At the r²SCAN, harmonic level, hexagonal Ag3Al (P6_3/mmc, No. 194) shows a frequency of the lowest-lying optic mode at the Brillouin-zone centre (r²SCAN, imaginary taken as negative) of 45 cm-1, a largest vibrational wavenumber at the Brillouin-zone centre (r2SCAN, LO shift omitted) of 222 cm-1, an ω_min at cell-doubling q-points (r2SCAN, negative if imaginary) of 41 cm-1, a r2SCAN most negative phonon frequency (0 if no imaginary modes) of 0 cm-1, a highest frequency in the r²SCAN phonon dispersion of 222 cm-1 and a mean vibrational frequency from the r²SCAN functional of 127 cm-1.